DFT results

Task: estimate the r2SCAN+rVV10 result for AuCs₂F₆K (I4/mmm).
Answer: formation energy -2.4 eV per atom

Task: estimate the r2SCAN+rVV10 result for BCLi₂ (R3m).
Answer: formation energy -0.3 eV per atom